Calculated properties

| compound | space group | method | result |
|---|---|---|---|
| cadmium chromium nickel oxide CdCrNiO₄ | Cmcm | PBE+U | unit-cell volume 364.0 Å³; number of formula units Z 4 |
| B2NSb | P3m1 | rev-vdW-DF2 | unit cell volume (Z = 2) 109.4 Å³ |
| AlB2-type YB₂ | P6/mmm | PBEsol | volume of the conventional unit cell (Z = 1) 35.40 Å³ |
| hexagonal La2O3 | P-3m1 | CHGNet 0.3.0 (machine-learned potential) | conventional cell volume 83.46 Å³; number of atoms in the cell 5 |
| La₄SiTeS₂ | P2/m | r²SCAN+rVV10 | unit cell volume (8 atoms) 229.4 Å³; volume per atom 28.68 Å³ |
| cadmium mercury oxide Cd₂HgO₃ | R3̄m | LDA | conventional cell volume (hexagonal axes, 18 atoms) 263.6 Å³; volume per atom 14.65 Å³ |
| Hf-Pd compound HfPd₅ | Cmmm | r2SCAN | cell volume V 186.7 Å³; number of atoms in the cell 12; volume per atom 15.56 Å³ |
| Tl3Cu8S8 | I4/mmm | r²SCAN+rVV10 | conventional cell volume (Z = 2) 698.4 Å³; volume per atom 18.38 Å³ |
| DyZnAl | P63/mmc | r2SCAN | cell volume V 122.8 Å³; number of atoms in the cell 6 |
| Au-Cu compound Au₃Cu₇ | C2/m | r2SCAN | unit cell volume 267.3 Å³; number of formula units Z 2 |
| TiBr₂F₂ | I4/mmm | r²SCAN+D4 | volume of the conventional unit cell 229.1 Å³; number of atoms in the cell 10; volume per atom 22.91 Å³ |
| molybdenum aluminum nitride MoAlN₂ | P3m1 | PET-OMAD-S (machine-learned potential) | volume of the conventional unit cell (Z = 1) 44.07 Å³ |
| cubic RbFeF₃ | - | r2SCAN | unit cell volume (5 atoms) 72.00 Å³ |
| BiSbSe3 | R3m | PET-OMAD-S+D3(BJ) (machine-learned potential) | volume of the conventional unit cell (hexagonal axes, 15 atoms) 385.1 Å³ |
| scandium indium selenide Sc₂InSe | P6₃/mmc | HSE06 | conventional cell volume (8 atoms) 178.9 Å³ |
| rubidium scandium oxide RbScO₂ | R3̄m | r2SCAN | cell volume V (hexagonal axes, 12 atoms) 175.8 Å³ |
| La₂Si₂O₇ | P2₁/m | PET-OMat-S (machine-learned potential) | conventional cell volume 333.1 Å³; number of atoms in the cell 22 |
| Hf₃S₃Se₂Te | P3m1 | optPBE-vdW | unit cell volume 230.2 Å³; number of atoms in the cell 9 |
| Co2Ni3PtCu8 | C2 | EAM (force field) | unit cell volume 321.4 Å³; number of atoms in the cell 28 |
| yttrium aluminum silicide YAl₂Si₂ | P3̄m1 | r2SCAN | unit cell volume (Z = 1) 100.1 Å³ |
| InSO₃H | P1̄ | vdW-DF-cx | unit-cell volume (12 atoms) 149.7 Å³ |
| nickel gold antimonide Ni₃AuSb₈ | R3̄ | r²SCAN+rVV10 | volume of the unit cell (hexagonal axes) 767.1 Å³; number of atoms in the cell 36 |
| Cu-Ni-Al compound Cu₄NiAl₅ | P4/mmm | PET-OMat-S (machine-learned potential) | unit cell volume 129.5 Å³; number of atoms in the cell 10 |
| rhombohedral Ni₃S₂ | - | PBE | cell volume V (hexagonal axes, Z = 3) 202.3 Å³ |